formula & symmetry & functional & volume [Å³ per atom] \\
\hline
Br4 Na1 Rh1 & #12 & r2SCAN+rVV10 & 26 \\
Hg1 K2 Sn1 & #63 & r2SCAN & 38 \\